DFT results

CsTbZnSe3 (Cmcm), terbium-site vacancy
functional: r2SCAN+rVV10 with HSE06 band edges
remark: further charges may be stable
FWHM at 300 K of the luminescence from electron capture by a centre of charge -2: 0.37 eV

Sc4GeTe3 (I4/mmm)
functional: DFT-r2SCAN
average QTAIM atomic volume of Sc: 12.4 Å^3
average QTAIM atomic volume of Ge: 34.1 Å^3
average QTAIM atomic volume of Te: 37.5 Å^3

Nb2Ge (Pnnm)
functional: DFT-r2SCAN
minimum site-exchange energy of two unlike atoms: 2.51 eV

Sc3MgPd4 (R-3m)
functional: DFT-r2SCAN
orbital-resolved DOS at EF for Sc 3d (eV⁻¹ per Sc atom): 0.75
orbital-resolved DOS at EF for Pd 4d (eV⁻¹ per Pd atom): 0.18

Rb2AgPuCl6 (I4/m)
functional: r2SCAN+rVV10
Pu spin moment magnitude (with SOC): 4.52 μB
net spin magnetisation including spin-orbit coupling: 4.85 μB per formula unit

Y2CSe (R3m)
functional: SCAN
direction-averaged hole mass mh (harmonic mean): 0.591 m_e

La3YO6 (R-3), zirconium substituting for lanthanum
functional: r2SCAN with HSE06 band edges
ZPL position for hole capture by a center of charge 0: 4.94 eV
structural relaxation energy after a defect of charge 0 captures a hole: 0.99 eV
average vibrational quantum for hole capture by a center of charge 0: 59 meV
Huang–Rhys factor S (lower bound, hole capture, q = 0): 16.7
classical barrier for nonradiative hole capture in charge state 0: 3.94 eV
free-to-bound emission peak (radiative hole capture, initial q = 0): 3.95 eV

TaPtCoAl (P4mm)
functional: DFT-PBEsol
bulk resistivity × MFP, directional mean: 12.89 10⁻¹⁶ Ω m²
basal-plane ρλ: 11.19 10⁻¹⁶ Ω m²
ρ × λ parallel to the c axis: 18.50 10⁻¹⁶ Ω m²
ν (Hill average): 0.293
longitudinal wave velocity of the polycrystalline aggregate: 5.188 km s⁻¹
vt (polycrystal): 2.806 km s⁻¹

Y6Ge2Te3S (C2/m), (11-2) surface, top layer 3 Y, then Ge2Te3S
functional: r2SCAN+rVV10
isotropic part of the surface stress tensor (positive for tension): 1.2 N/m

MnPd8 (I4/mmm), (001)-layered antiferromagnetic order
functional: HSE12s
remark: doubtful: it includes the strain energy of another functional's geometry
ΔE vs. FM start: 288.9 meV per Mn atom

InGaAs2(110)/dinickel silicide interface
functional: DFT-r2SCAN
energy per unit interface area: 1.38 J/m^2

HfZr3S3Se5 (P3m1)
functional: r2SCAN+D3(BJ)
calculated min. direct gap: 1.236 eV